Simulation summary

* InAm$_{2}$SbO$_{7}$ (Imma): r2SCAN shifted to the HSE06 gap zero-frequency electronic refractive index 2.11, clamped-ion dielectric permittivity ε(∞) 4.46, refractive index at 589 nm 2.28, double refraction at long wavelengths 0.031, birefringence at 589 nm 0.070, direct absorption onset at α = 1 μm⁻¹ 2.28 eV
* hafnium silicate (100) (I4$_{1}$/amd) grown on copper indium diselenide (101) (I-42d): r2SCAN+rVV10 work of separation W$_{sep}$ 0.334 J/m², shortest nearest-neighbor distance across the interface 2.22 Å, interface dipole barrier -0.00443 eV
* SrCaAlGa (F-43m): SevenNet-0 (machine-learned potential) wavenumber of the lowest-lying optical phonon at the Brillouin zone centre (negative if imaginary) -32.54 cm^-1
* Bi$_{2}$SeO$_{6}$ (Ccce): r²SCAN mean atomic volume 13.9 Å3/atom
* Al$_{3}$GaN$_{2}$AsP (Cm): HISS mean atomic volume 15.2 Å3/atom
* HfTa$_{3}$Ni$_{2}$ intermetallic (Fmm2): r²SCAN electric field gradient V$_{zz}$ at Hf -13.1 ×10²¹ V/m², Hf quadrupolar asymmetry parameter η$_{Q}$ 0.96, magnitude of the Hf quadrupole coupling constant 1070 MHz, maximum hafnium nuclear quadrupole resonance (NQR) frequency 207 MHz, electric field gradient V$_{zz}$ at Ni 2.84 ×10²¹ V/m², Ni quadrupolar asymmetry parameter η$_{Q}$ 0.44
* Y$_{3}$Au$_{2}$Zn intermetallic (P4/mmm): r²SCAN average Y Bader charge 1.65 e, average Au Bader charge -1.79 e, average Zn Bader charge -1.38 e
* CsHgGaS3 (C2/c): r2SCAN+rVV10 crystal density 5.08 g/cm³, ΔE vs. competing phases 23 meV/atom, cohesive energy (E$_{coh}$) 3.19 eV/atom
* GeSbS$_{3}$ (R-3): HSE calculated direct gap E$_{g}$^dir 1.95 eV, calculated E$_{gap}$ with SO coupling 1.78 eV
* Ti$_{2}$MnPt$_{9}$ intermetallic (P4/mmm): r2SCAN+SOC magnetocrystalline anisotropy constant 0.35 MJ/m³, magnetocrystalline anisotropy (MCA) 0.39 meV per magnetic atom
* calcium indium antimonide (Ca$_{4}$InSb) (P4/mmm), (101) facet, 4.3 Å thick: HSE (remark: doubtful: this k-mesh is coarse for a metal) surface electron affinity χ 2.15 eV
* SrYNiO4 (I4mm): r2SCAN+U reflectance at a wavelength of 450 nm 14 %, reflectance at a wavelength of 550 nm 9 %, reflectance at a wavelength of 633 nm 11 %, reflectance at a wavelength of 650 nm 12 %